First-principles data

r2SCAN shifted to the HSE06 gap predicts that tetragonal CuCa$_2$LiN$_2$ [P4$_2$/mnm, No. 136] has a theoretical E$_{onset}$ − E$_g$ of 0.04 eV, a direct absorption onset at α = 10 μm⁻¹ of 2.57 eV, a direct absorption coefficient at 589 nm of 0.00 per μm and a photovoltaic efficiency limit of a 0.5 μm film from direct optical transitions of 19.1 %.
r2SCAN shifted to the HSE06 gap gives KNaRhF6 [P312] a theoretical E$_{onset}$ − E$_g$ of 0.02 eV, a direct absorption onset at α = 10 μm⁻¹ of 5.22 eV, a direct absorption coefficient at 589 nm of 0.00 per μm and a photovoltaic efficiency limit of a 0.5 μm film from direct optical transitions of 3.8 %.
r2SCAN+U shifted to the HSE06 gap predicts that hexagonal RhFe$_2$Ba$_3$O$_9$ [P6$_3$mc, No. 186] has a theoretical E$_{onset}$ − E$_g$ of 0.14 eV, a direct absorption onset at α = 10 μm⁻¹ of 1.40 eV, a direct absorption coefficient at 589 nm of 39 per μm and a photovoltaic efficiency limit of a 0.5 μm film from direct optical transitions of 28.1 %.
r2SCAN+rVV10 shifted to the HSE06 gap gives triclinic AgBr$_2$Cl$_5$ [P1, No. 1] a theoretical E$_{onset}$ − E$_g$ of 0.16 eV, a direct absorption onset at α = 10 μm⁻¹ of 2.80 eV, a direct absorption coefficient at 589 nm of 0.00 per μm and a photovoltaic efficiency limit of a 0.5 μm film from direct optical transitions of 8.0 %.
r2SCAN+rVV10 shifted to the HSE06 gap predicts that tetragonal K$_5$Te$_3$ [I4/m, No. 87] has a theoretical E$_{onset}$ − E$_g$ of 1.95 eV, a direct absorption onset at α = 10 μm⁻¹ of 2.86 eV, a direct absorption coefficient at 589 nm of 0.35 per μm and a photovoltaic efficiency limit of a 0.5 μm film from direct optical transitions of 7.5 %.
r2SCAN+U shifted to the HSE06 gap predicts that Cr2P5O15 [P2/c] has a theoretical E$_{onset}$ − E$_g$ of 0.04 eV, a direct absorption onset at α = 10 μm⁻¹ of 0.69 eV and a direct absorption coefficient at 589 nm of 0.00 per μm.
r2SCAN shifted to the HSE06 gap+SOC predicts that monoclinic AgBiO$_5$Se [C2/c, No. 15] has a theoretical E$_{onset}$ − E$_g$ of 0.15 eV, a direct absorption onset at α = 10 μm⁻¹ of 2.05 eV and a photovoltaic efficiency limit of a 0.5 μm film from direct optical transitions of 26.0 %.
r2SCAN+rVV10 shifted to the HSE06 gap predicts that triclinic Ag$_2$SeBr$_8$ [P-1, No. 2] has a theoretical E$_{onset}$ − E$_g$ of 0.25 eV, a direct absorption onset at α = 10 μm⁻¹ of 2.05 eV and a photovoltaic efficiency limit of a 0.5 μm film from direct optical transitions of 21.3 %.
r2SCAN shifted to the HSE06 gap gives Ag2CO3 [P31c] a theoretical E$_{onset}$ − E$_g$ of 0.59 eV, a direct absorption onset at α = 10 μm⁻¹ of 4.31 eV, a direct absorption coefficient at 589 nm of 0.00 per μm and a photovoltaic efficiency limit of a 0.5 μm film from direct optical transitions of 5.0 %.
r2SCAN+rVV10 shifted to the HSE06 gap gives triclinic OsCsHBr$_6$ [P-1, No. 2] a theoretical E$_{onset}$ − E$_g$ of 0.06 eV, a direct absorption onset at α = 10 μm⁻¹ of 1.65 eV, a direct absorption coefficient at 589 nm of 5.3 per μm and a photovoltaic efficiency limit of a 0.5 μm film from direct optical transitions of 30.1 %.
r2SCAN+rVV10 shifted to the HSE06 gap predicts that orthorhombic BPSe$_4$ [I222, No. 23] has a theoretical E$_{onset}$ − E$_g$ of 0.77 eV, a direct absorption onset at α = 10 μm⁻¹ of 3.10 eV, a direct absorption coefficient at 589 nm of 0.065 per μm and a photovoltaic efficiency limit of a 0.5 μm film from direct optical transitions of 9.4 %.
r2SCAN shifted to the HSE06 gap gives Cu5PS4Cl2 [Amm2] a theoretical E$_{onset}$ − E$_g$ of 0.10 eV, a direct absorption onset at α = 10 μm⁻¹ of 3.06 eV, a direct absorption coefficient at 589 nm of 0.00 per μm and a photovoltaic efficiency limit of a 0.5 μm film from direct optical transitions of 8.5 %.
r2SCAN shifted to the HSE06 gap predicts that ordered Rb1.5K0.5OsO4 [P-3m1, #164] has a theoretical E$_{onset}$ − E$_g$ of 0.05 eV, a direct absorption onset at α = 10 μm⁻¹ of 2.72 eV, a direct absorption coefficient at 589 nm of 0.00 per μm and a photovoltaic efficiency limit of a 0.5 μm film from direct optical transitions of 8.5 %.
r2SCAN shifted to the HSE06 gap predicts that Sc4N2S3 [C2/m] has a theoretical E$_{onset}$ − E$_g$ of 0.61 eV, a direct absorption onset at α = 10 μm⁻¹ of 3.46 eV, a direct absorption coefficient at 589 nm of 0.00 per μm and a photovoltaic efficiency limit of a 0.5 μm film from direct optical transitions of 6.1 %.
r2SCAN shifted to the HSE06 gap predicts that monoclinic Co$_5$KS$_8$ [C2/m, No. 12] has a theoretical E$_{onset}$ − E$_g$ of 0.32 eV, a direct absorption onset at α = 10 μm⁻¹ of 1.64 eV, a direct absorption coefficient at 589 nm of 44 per μm and a photovoltaic efficiency limit of a 0.5 μm film from direct optical transitions of 22.7 %.
r2SCAN+rVV10 shifted to the HSE06 gap gives rhombohedral Ag$_3$YTe$_3$ [R-3, No. 148] a theoretical E$_{onset}$ − E$_g$ of 0.23 eV, a direct absorption coefficient at 589 nm of 9.9 per μm and a photovoltaic efficiency limit of a 0.5 μm film from direct optical transitions of 21.9 %.
r2SCAN shifted to the HSE06 gap gives monoclinic RuSrRbO$_3$ [C2/m, No. 12] a theoretical E$_{onset}$ − E$_g$ of 0.09 eV, a direct absorption onset at α = 10 μm⁻¹ of 3.22 eV, a direct absorption coefficient at 589 nm of 0.00 per μm and a photovoltaic efficiency limit of a 0.5 μm film from direct optical transitions of 15.1 %.
r2SCAN+rVV10 shifted to the HSE06 gap gives hexagonal KCs$_2$Sb [P6$_3$/mmc, No. 194] a theoretical E$_{onset}$ − E$_g$ of 0.38 eV, a direct absorption onset at α = 10 μm⁻¹ of 1.77 eV, a direct absorption coefficient at 589 nm of 55 per μm and a photovoltaic efficiency limit of a 0.5 μm film from direct optical transitions of 20.1 %.
r2SCAN+rVV10 shifted to the HSE06 gap predicts that orthorhombic Ag$_2$SiTe$_2$Se [Cmc2$_1$, No. 36] has a theoretical E$_{onset}$ − E$_g$ of 0.37 eV, a direct absorption onset at α = 10 μm⁻¹ of 1.83 eV, a direct absorption coefficient at 589 nm of 21 per μm and a photovoltaic efficiency limit of a 0.5 μm film from direct optical transitions of 21.9 %.
r2SCAN+rVV10 shifted to the HSE06 gap predicts that monoclinic SnLa$_2$Se$_4$ [C2/m, No. 12] has a theoretical E$_{onset}$ − E$_g$ of 0.32 eV, a direct absorption onset at α = 10 μm⁻¹ of 2.24 eV, a direct absorption coefficient at 589 nm of 4.8 per μm and a photovoltaic efficiency limit of a 0.5 μm film from direct optical transitions of 21.0 %.
r2SCAN shifted to the HSE06 gap predicts that monoclinic Pd$_2$CdNa$_2$O$_6$ [C2/m, No. 12] has a theoretical E$_{onset}$ − E$_g$ of 0.10 eV, a direct absorption onset at α = 10 μm⁻¹ of 2.87 eV, a direct absorption coefficient at 589 nm of 0.00 per μm and a photovoltaic efficiency limit of a 0.5 μm film from direct optical transitions of 7.6 %.
r2SCAN shifted to the HSE06 gap+SOC predicts that monoclinic NpK$_2$Rb$_3$S$_6$ [C2/m, No. 12] has a theoretical E$_{onset}$ − E$_g$ of 0.01 eV, a direct absorption onset at α = 10 μm⁻¹ of 2.41 eV, a direct absorption coefficient at 589 nm of 0.32 per μm and a photovoltaic efficiency limit of a 0.5 μm film from direct optical transitions of 23.9 %.
r2SCAN+U shifted to the HSE06 gap predicts that rhombohedral Co$_2$Ti$_3$NbP$_6$O$_{24}$ [R3, No. 146] has a theoretical E$_{onset}$ − E$_g$ of 0.01 eV, a direct absorption onset at α = 10 μm⁻¹ of 1.50 eV, a direct absorption coefficient at 589 nm of 1.9 per μm and a photovoltaic efficiency limit of a 0.5 μm film from direct optical transitions of 22.6 %.
r2SCAN+U shifted to the HSE06 gap predicts that rhombohedral CeLa$_3$O$_6$ [R-3, No. 148] has a theoretical E$_{onset}$ − E$_g$ of 0.71 eV, a direct absorption onset at α = 10 μm⁻¹ of 6.53 eV, a direct absorption coefficient at 589 nm of 0.00 per μm and a photovoltaic efficiency limit of a 0.5 μm film from direct optical transitions of 3.5 %.